First-principles data

* Na3POS3 (sodium trithiophosphate) (space group Cmc21, #36): r2SCAN meta-GGA (remark: signs depend on the cell's orientation) electro-optic tensor element r51 -1.55 pm/V, electro-optic tensor element r42 -1.48 pm/V, electro-optic tensor element r13 -0.79 pm/V, electro-optic tensor element r23 -0.32 pm/V, electro-optic tensor element r33 0.27 pm/V
* Al4CdAs4S (space group R3m, #160): r2SCAN meta-GGA (remark: signs depend on the cell's orientation) electro-optic tensor element r33 1.54 pm/V, electro-optic tensor element r22 -1.04 pm/V, electro-optic tensor element r51 -0.97 pm/V, electro-optic tensor element r13 -0.85 pm/V